Calculations on In$_{3}$Ga (space group Pm$\bar{3}$m) with DFT-LDA yield a lowest optical phonon frequency at Γ (imaginary shown as negative) of 50.46 cm^-1.

With r2SCAN meta-GGA, we obtain for SrAg$_{4}$Bi (space group F$\bar{4}$3m) an average Sr Bader charge of 1.39 e, an average Ag Bader charge of -0.25 e and an average Bi Bader charge of -0.38 e.

Calculations on Sr$_{2}$ZnBiP (space group P2$_{1}$/m) with r2SCAN+rVV10 and r2SCAN yield a frequency of the most intense IR-active phonon of 357 cm^-1, an infrared intensity I$_{IR}$ of the strongest IR-active phonon of 612 km/mol, a sum of IR intensities of 1798 km/mol and a highest polar LO phonon frequency of 386 cm^-1.

Calculations on YPtGe$_{2}$ (space group Immm) with r2SCAN + SOC (remark: The undoped crystal's own electrons and holes change the coefficient by 10 μV/K or more up to 10²¹ per cm³ at 300 K, up to 10²¹ at 600 K and up to 10²¹ at 900 K, and the second set's often at heavier doping and lower temperature too. Those values hang on the overlap, and on giving electrons and holes the same relaxation time. HSE06 gives these bands no gap) yield a thermopower S (undoped, T = 300 K) of 3 μV K⁻¹, a thermopower S (undoped, T = 600 K) of 5 μV K⁻¹ and a thermopower S (undoped, T = 900 K) of 8 μV K⁻¹.

With PET-MAD-S 1.6 (machine-learned potential), we obtain for Cd$_{4}$ZnSeTe$_{4}$ (space group I$\bar{4}$m2) ((001) in-plane biaxial strain of -2.25%) a V/N of 31.9 A^3/atom.

With HSE06 + SOC, we obtain for hole transport in RhV$_{3}$O$_{9}$ (space group C2/c) a Seebeck coefficient (1e+18 cm⁻³ doping, 600 K) of 751 μV K⁻¹, a Seebeck coefficient (1e+19 cm⁻³ doping, 600 K) of 552 μV K⁻¹, a Seebeck coefficient (1e+20 cm⁻³ doping, 600 K) of 353 μV K⁻¹ and a Seebeck coefficient (1e+21 cm⁻³ doping, 600 K) of 147 μV K⁻¹.

With r2SCAN+rVV10, we obtain for TlAgTeO$_{3}$ (space group Iba2) a shear modulus μ of 11.9 GPa, a Young's modulus of 31.8 GPa, a Poisson's ratio of 0.34, a D$_{calc}$ of 7.78 g/cm^3, a K of 32.0 GPa and a universal elastic anisotropy index of 0.52.

Calculations on In3GaAlAs5 (space group R3m) with r2SCAN meta-GGA yield a lowest optical phonon frequency at Γ (imaginary shown as negative) of 35.87 cm^-1.